Task: estimate the r²SCAN result for trigonal CaScNi2Ge2 [No. 164].
Answer: ε″ (interband, 0.5 eV) 34, ε″ (interband, 0.75 eV) 23, ε″ (interband, 1 eV) 9.9, ε″ (interband, 1.25 eV) 7.0, ε″ (interband, 1.5 eV) 14 and ε″ (interband, 2 eV) 17

Task: estimate the r²SCAN+rVV10 result for rhombohedral La4ZrN4 [No. 166].
Answer: ε″ (interband, 0.5 eV) 64, ε″ (interband, 0.75 eV) 31, ε″ (interband, 1 eV) 19, ε″ (interband, 1.25 eV) 12, ε″ (interband, 1.5 eV) 5.5 and ε″ (interband, 2 eV) 3.1

Q: What does r²SCAN give for monoclinic Au3Zn2Sn2 [No. 12]?
A: The ε″ (interband, 0.5 eV) is 73, the ε″ (interband, 0.75 eV) is 62, the ε″ (interband, 1 eV) is 56, the ε″ (interband, 1.25 eV) is 36, the ε″ (interband, 1.5 eV) is 32 and the ε″ (interband, 2 eV) is 18.

Task: estimate the r²SCAN result for orthorhombic La3Cu3Ga2 [No. 63].
Answer: ε″ (interband, 0.5 eV) 70, ε″ (interband, 0.75 eV) 58, ε″ (interband, 1 eV) 43, ε″ (interband, 1.25 eV) 33, ε″ (interband, 1.5 eV) 28 and ε″ (interband, 2 eV) 18

Q: What does r²SCAN give for tetragonal La3In4Ge [No. 140]?
A: The ε″ (interband, 0.5 eV) is 85, the ε″ (interband, 0.75 eV) is 54, the ε″ (interband, 1 eV) is 34, the ε″ (interband, 1.25 eV) is 26, the ε″ (interband, 1.5 eV) is 20 and the ε″ (interband, 2 eV) is 16.

Task: estimate the r²SCAN result for hexagonal Ti6Sb2S [No. 189].
Answer: ε″ (interband, 3 eV) 13 and ε″ (interband, 5 eV) 11

Task: estimate the r²SCAN result for cubic ordered Hf0.5Zr0.5Ru [No. 225].
Answer: ε″ (interband, 0.5 eV) 22, ε″ (interband, 0.75 eV) 38, ε″ (interband, 1 eV) 26, ε″ (interband, 1.25 eV) 24, ε″ (interband, 1.5 eV) 22 and ε″ (interband, 2 eV) 23

Q: What does r²SCAN give for SrMg2ZnIn4 [R-3m]?
A: The ε″ (interband, 3 eV) is 9.1 and the ε″ (interband, 5 eV) is 2.0.